Simulation summary

1. monoclinic TlMnNpS₄ (P2₁/m): r²SCAN density of electronic states at εF 0.16 per eV per atom
2. Nb3Fe8Ir (P3m1): r²SCAN density of electronic states at εF 1.04 per eV per atom